DFT results

crystal & space group & theory & result \\
\hline
BiMnO(AsO4) & P-1 & r²SCAN+U & electron effective mass in a direction tilted 13 degrees from the a axis 0.70 m₀; effective electron mass at 20° to the b* axis 0.95 m₀; m_e* (8° from c*) 4.1 m₀ \\
Ag2PbAuCl6 & P-1 & r²SCAN+rVV10 & electron effective mass at 17° from [10−1] 5.1 m₀; m_e* at 5° from b 8.4 m₀; m_e* (23° from c*) 40 m₀ \\
NiCoCrO4 & P4_1 & r²SCAN+U & effective mass of conduction electrons within the a–b plane 1.6 m₀; m_e* along c 3.1 m₀ \\
Cs2Pb(SeO3)2 & R-3m & DFT (r2SCAN) & effective mass of conduction electrons within the a–b plane 0.41 m₀; m_e* along c 0.70 m₀ \\
HgCl & I4/mmm & r²SCAN+rVV10 & effective mass of conduction electrons within the a–b plane 0.97 m₀; m_e* along c 0.35 m₀ \\
C12H8Cl2FeO4S8 & P-1 & r²SCAN+rVV10 & electron effective mass in a direction tilted 2 degrees from the a axis 0.58 m₀; m_e* at 15° from b 22 m₀ \\
Ra2CuAmO6 & I4/mmm & DFT (r2SCAN) & effective mass of conduction electrons within the a–b plane 5.0 m₀ \\
C12H6N4 & P2_1/c & r²SCAN+rVV10 & electron effective mass perpendicular to the bc plane 4.3 m₀; effective mass of electrons along the crystallographic b axis 8.5 m₀; m_e* along c 12 m₀ \\
Na2BiAsSe4 & P2/m & r²SCAN+rVV10 & effective mass of electrons along the crystallographic b axis 0.12 m₀; a-axis electron effective mass 0.15 m₀; out-of-plane (⊥ ab) electron effective mass m* 0.80 m₀ \\
InSnF3 & Cmc2_1 & r²SCAN+rVV10 & m_e* along c 0.55 m₀; a-axis electron effective mass 0.60 m₀; effective mass of electrons along the crystallographic b axis 0.65 m₀ \\
TlHg2TcCl8 & P-1 & r²SCAN+rVV10 & effective mass of electrons in the [110] direction 1.1 m₀; m_e* (4° from c*) 14 m₀; electron effective mass at 11° from [1−10] 27 m₀ \\
NaLiCdBr4 & Imma & r²SCAN+rVV10 & effective mass of electrons along the crystallographic b axis 0.35 m₀; a-axis electron effective mass 0.37 m₀; m_e* along c 0.39 m₀ \\